formula & symmetry & method & remark & result \\
\hline
tetragonal IrNdSi$_3$ & I4mm & r²SCAN & - & unit-cell volume 177.0 Å³; number of atoms in the cell 10; volume per atom 17.70 Å³ \\
fluorite-type SiO$_2$ & - & PBE & - & unit-cell volume (12 atoms) 96.34 Å³ \\
ThSbTe & Immm & r2SCAN+D4 & - & unit-cell volume 393.0 Å³; number of formula units Z 4 \\
tetragonal HgCdSTe & P4/mmm & PET-MAD-S 1.6 (machine-learned potential) & - & unit-cell volume 98.97 Å³; number of formula units Z 1; volume per atom 24.74 Å³ \\
monoclinic Al$_2$Zn$_2$Y$_3$Ge$_4$As & P2/m & r²SCAN & - & unit-cell volume 506.9 Å³; number of atoms in the cell 24 \\
Au₂CsK₂P₂Rb & #6 & r²SCAN & - & unit-cell volume 247.6 Å³; number of formula units Z 1 \\
TaW2Mo5 & I4/mmm & r²SCAN & - & unit-cell volume (16 atoms) 255.2 Å³ \\
rhombohedral Tl$_2$LaKI$_6$ & R3 & PET-OMAD-S+D3(BJ) (machine-learned potential) & doubtful: it relaxed to a cell whose proportions differ from the given one's by over 8% & unit-cell volume (hexagonal axes) 1265 Å³; number of formula units Z 3 \\
rhombohedral CdCaO$_2$ & R$\bar{3}$m & vdW-DF-cx & - & unit-cell volume (hexagonal axes, 12 atoms) 160.2 Å³ \\
cubic SnTiBa$_2$O$_6$ & Fm$\bar{3}$m & PBEsol+U & - & unit-cell volume 531.2 Å³; number of atoms in the cell 40 \\
NaCl-type TmP & - & r²SCAN & - & unit-cell volume (Z = 4) 173.4 Å³ \\
hexagonal Ga$_2$PbPt$_2$ & P6$_3$/mmc & r²SCAN & - & unit-cell volume 194.0 Å³; number of formula units Z 2; volume per atom 19.40 Å³ \\
tetragonal ordered Au$_2$AgZn$_{0.5}$Cd$_{0.5}$ & I4/mmm & r²SCAN & - & unit-cell volume 276.9 Å³; number of atoms in the cell 16 \\
hexagonal BiMg$_7$ & P$\bar{6}$m2 & r²SCAN & - & unit-cell volume (Z = 1) 187.0 Å³ \\
rhombohedral Sc$_2$GeSe & R$\bar{3}$m & PBEsol & - & unit-cell volume (hexagonal axes, 12 atoms) 240.7 Å³ \\
trigonal ordered In$_{0.25}$Ga$_{0.75}$As$_{0.75}$Sb$_{0.25}$ & P3m1 & SOGGA & - & unit-cell volume 201.9 Å³; number of atoms in the cell 8 \\
CaCu2Si & R-3m & LDA & - & unit-cell volume (hexagonal axes, Z = 3) 203.2 Å³ \\
rhombohedral Sn$_3$TiS$_4$Te$_4$ & R3m & PET-OMat-S (machine-learned potential) & - & unit-cell volume (hexagonal axes) 1040 Å³; number of atoms in the cell 36 \\
rhombohedral MoNb$_3$Zr$_2$ & R$\bar{3}$m & r²SCAN & - & unit-cell volume (hexagonal axes) 354.2 Å³; number of atoms in the cell 18 \\
Cu2GaBSe4 & I-4 & SevenNet-l3i5+D3(BJ) (machine-learned potential) & - & unit-cell volume (16 atoms) 305.2 Å³ \\
Ca2FePdO6 & P21/c & r2SCAN+U & - & unit-cell volume 223.4 Å³; number of atoms in the cell 20 \\
monoclinic Se$_6$I$_2$ & C2 & r2SCAN+rVV10 & - & unit-cell volume 511.4 Å³; number of formula units Z 2 \\
NaCl-type LiI & - & PBE & - & unit-cell volume (8 atoms) 218.5 Å³; volume per atom 27.31 Å³ \\
trigonal Mn$_5$S$_6$ & P$\bar{3}$1c & r²SCAN & not the ground state & unit-cell volume 401.3 Å³; number of atoms in the cell 22; volume per atom 18.24 Å³ \\